With HSE06, we obtain for Sb on the Al site in Al₈SbAs₇ in F-43m, no. 216 (at (0.62, 0.62, 0.62) on a 16e lattice site) (remark: further charges may be stable) a zero phonon line (electron capture at charge +2) of 1.06 eV, a relaxation energy (electron capture at charge +2) of 0.23 eV, a mean phonon energy (electron capture at charge +2) of 30 meV, a lower bound on the Huang Rhys factor (electron capture at charge +2) of 7.7, a classical barrier to nonradiative capture (electron capture at charge +2) of 0.73 eV and an emission peak if radiative (electron capture at charge +2) of 0.82 eV. With r2SCAN, we obtain for the neutral Al vacancy (site 3 of 3) in In₂GaAl₃Sb₆ in P1, no. 1 (36-atom supercell) a mean outward shift of the defect site's first shell of neighbours of -0.278 Å and a largest shift of a host atom of 0.413 Å. With r2SCAN, we obtain for KTeO₂F in P2₁/c, no. 14 an electron density of states mass of 7.0 m_e, an effective density of conduction states at 300 K of 4.6e+20 per cm³, a distance to the next conduction band of 0.00 eV, a hole mass of 20 m_e, a hole density of states mass of 13 m_e and an effective density of valence states at 300 K of 1.2e+21 per cm³. With r2SCAN, we obtain for CaGeF₆ in R-3, no. 148 an elastic constant (C11) of 31.8 GPa, an elastic constant (C12) of -13.8 GPa, an elastic constant (C13) of 13.1 GPa, an elastic constant (C33) of 51.4 GPa, an elastic constant (C44) of 35.2 GPa and an elastic constant (C14) of -17.8 GPa. Calculations on La₂MnN₃ in Immm, no. 71 with r2SCAN yield an energy above hull of 0.0 meV/atom, a cohesive energy of 5.52 eV/atom and a density of 6.80 g/cm³. Calculations on CaMg₃SiN₄ in I4₁/a, no. 88 with r2SCAN yield an electron mass (in the ab plane) of 0.37 m_e and an electron mass (along c) of 0.39 m_e. Calculations on Ba₆Pt₂Ag in R3, no. 146 with r2SCAN (remark: metallic, and in good metals electrons carry most of the heat) yield a bulk over shear modulus of 2.00, a longitudinal sound speed of 2.31 km/s, a transverse sound speed of 1.27 km/s, a mean sound speed of 1.41 km/s, a Debye temperature of 116 K and a minimum lattice thermal conductivity of 0.21 W/(m K). Calculations on LaRu₂Si₂N in I4/mmm, no. 139 with r2SCAN yield an electrons per atom (filled shells, La 5d) of 1.6, a band centre from the Fermi level (filled shells, La 5d) of -2.97 eV, an electrons per atom (filled shells, La 4f) of 0.2, a band centre from the Fermi level (filled shells, La 4f) of -2.16 eV, an electrons per atom (filled shells, Ru 4d) of 7.6 and a band centre from the Fermi level (filled shells, Ru 4d) of -2.35 eV.